Formula	Symmetry	Method	DOS at E_F with SOC [per eV per atom]
BiSn2In3	P21/m, #11	r²SCAN	0.45
SnGaIn14	P4/mmm, #123	r²SCAN	0.46